First-principles data

With r2SCAN, we obtain for Ta4Mn3Fe (space group Pmmm) an absorptive part ε$_2$ of the interband dielectric function averaged from 800 to 2500 nm of 20.

Calculations on PtRu$_3$Ti$_4$ (space group Pmmm) with r2SCAN yield a stiffness coefficient c$_{11}$ of 337 GPa, a stiffness coefficient c$_{12}$ of 171 GPa, a stiffness coefficient c$_{13}$ of 167 GPa, a stiffness coefficient c$_{22}$ of 333 GPa, a stiffness coefficient c$_{23}$ of 157 GPa and a stiffness coefficient c$_{33}$ of 338 GPa.

Calculations on Ga-doped PdGe(001)/Ge(111) interface (Ga on Ge site) (incorporated dose: 1.2x10^14 at/cm2) with r2SCAN (remark: an idealized interface; this method failed its lab check) yield a site energy w.r.t. the main interface site (substitutional, bulk-like Ge) of 0.77 eV, an E(Ge site, 6th atomic layer of Ge) − E(main interface site) of 0.72 eV, a relative energy (Ge site in the 3rd Ge atomic layer vs. main interface site) of 0.59 eV, a relative energy when substituting for Ge in the first Ge atomic layer (main interface site = 0) of 0.45 eV, a ΔE vs. main interface site (Ge site, PdGe atomic layer 1) of 0.08 eV and a site energy w.r.t. the main interface site (substituting for Ge, 4th PdGe atomic layer) of 0.00 eV.

Calculations on Mg$_2$Si(111) (Fm-3m) covered by BaF$_2$(111) (Fm-3m) with r2SCAN+rVV10 yield an interface separation energy of 1.18 J m-2, a closest atomic contact across the interface of 1.97 Å and an interface dipole Δ of -1.77 eV.

With r2SCAN, we obtain for KBeCrS3 (space group Cmcm) a modulus of the beryllium nuclear quadrupole coupling e²Qq/h of 0.312 MHz, a highest NQR transition frequency for Be of 0.167 MHz, a main component V$_{zz}$ of the EFG tensor at Cr of 3.60 ×10²¹ V/m², an EFG asymmetry parameter η at the Cr site of 0.32, a modulus of the chromium nuclear quadrupole coupling e²Qq/h of 13.1 MHz and a highest NQR transition frequency for Cr of 6.65 MHz.

Calculations on C22H10Br2F4 (space group P-1) with r2SCAN+rVV10 yield a fluorine 2p occupation number per atom of 5.1 and a fluorine 2p band centre (filled states only, valence band top at zero) of -6.96 eV.

Calculations on Ba$_2$Ni$_5$Zn$_{12}$ (space group R-3m) with r2SCAN yield a free-carrier plasma frequency of 3.12 eV, an rms electron group velocity at E$_F$ of 3.37 ×10⁵ m/s, a ρ$_0$ × λ of 18.5 ×10⁻¹⁶ Ω m², a ħω_p,min of 2.96 eV, a largest principal value of ω$_p$ of 3.42 eV and a ρ$_{0λ}$ along the best axis of 15.3 ×10⁻¹⁶ Ω m².

Calculations on Zr$_{\mathrm{La}}$ in La$_6$MoO$_{12}$ (space group R-3) (under the most favorable growth conditions for the defect) with r2SCAN with HSE06 band edges (remark: further charges may be stable) yield a defect formation energy at the valence band maximum (q = +1) of -1.79 eV and a defect formation energy at the valence band maximum (q = 0) of 0.91 eV.

Calculations on CoZnZr (space group Cmcm) (under uniaxial strain of +1.6% in the [001] direction) with MACE-MPA-0 (machine-learned potential) yield an atomic volume of 15.5 Å^3/atom.

With r2SCAN, we obtain for a self-trapped hole in HgGa4P4Se (space group R3m) (remark: no self-trapped carrier was found) an energy gain of the trapped state over the delocalized state of 0.00 eV.

With r2SCAN, we obtain for trinickel boride (space group Pnma) an ω$_p$ of 3.6 eV, a ⟨v_F²⟩^(1/2) of 0.27 ×10⁶ m/s, a Fermi-level density of states g(E$_F$) summed over spin of 0.63 per eV per atom, an electron–phonon mass-enhancement parameter λ of 0.20, a transport EPC parameter of 0.20 and a λ$_{tr}$-weighted median phonon energy of 22 meV.

With r2SCAN, we obtain for Ga$_2$Ni$_8$P (space group Immm) a Ni 3d contribution to N(E$_F$) in states per eV per Ni atom of 0.60, a Ga 4s contribution to N(E$_F$) in states per eV per Ga atom of 0.037, a Ga 4p contribution to N(E$_F$) in states per eV per Ga atom of 0.26 and a P 3p contribution to N(E$_F$) in states per eV per P atom of 0.27.

Calculations on K2MnBr5 (space group I4mm) with r2SCAN+SOC yield a spin-only magnetisation of 0.18 T.

Calculations on Ca$_4$Fe$_3$O$_{24}$Si$_8$Zn (space group P2) with r2SCAN+U shifted to the HSE06 gap yield a refractive index at 589 nm for light polarized at 37° to a of 1.74, a RI at 589 nm (along b) of 1.75 and an index of refraction at 589 nm for light polarized 52° from the c-axis of 1.77.

With r2SCAN, we obtain for Ca$_5$Rh$_3$ (space group P6$_3$/mcm) a density of states at the Fermi level of 0.44 per eV per atom.

Calculations on a film of Y$_3$TaO$_7$(010) (C222$_1$) on CaO$_2$(001) (I4/mmm) with r2SCAN+rVV10 with HSE06 band edges yield an E$_v$(film) - E$_v$(substrate) of 0.22 eV.

With r2SCAN, we obtain for Co$_3$WZr$_2$ (space group R-3m) a mean-field critical temperature of 463 K, a magnon bandwidth of 371 meV and a maximum spin wave speed c$_{max}$ of 45 km/s.

Calculations on CeO$_2$(111) covered by In(101) with r2SCAN+rVV10 (remark: this method failed a lab check: a work of adhesion's change between two substrates) yield a work of interfacial separation per unit area of 0.92 J m-2, a work of adhesion (lesser of the work of separation and twice the metal surface energy) of 0.92 J m-2 and a contact angle of 39 degrees.

With r2SCAN, we obtain for LaAgTa2O7 (space group I-4m2) (remark: signs depend on the cell's orientation) a r$_{51}$^el of 0.31 pm/V and a r$_{13}$^el of 0.32 pm/V.

Calculations on Sc4AlSeS2 (space group P2/m) with HISS yield a theoretical bandgap energy of 0.00 eV.

Calculations on the (100) surface plane of Ca$_2$Hf$_3$O$_8$ (space group C2/m) (terminated by Ca over 4 O, from the bulk band edges) with r2SCAN yield a surface electron affinity χ of -0.24 eV.

With r2SCAN, we obtain for CuS$_2$Y (space group P3m1) an yttrium phonon band centre of 150 cm-1, a copper phonon band centre of 107 cm-1 and a sulfur phonon band centre of 250 cm-1.

Calculations on F$_6$FeIn (space group R-3) with GW (G0W0@r2SCAN) yield a theoretical minimum vertical gap between the valence and conduction bands of 6.28 eV, a theoretical band gap including spin-orbit coupling of 6.23 eV, a Z$_{VBM}$ of 0.76 and a Z(CBM) of 0.70.

Calculations on orthorhombic cobalt diselenide with HSE06 yield a theoretical E$_g$ (one spin channel) of 2.00 eV.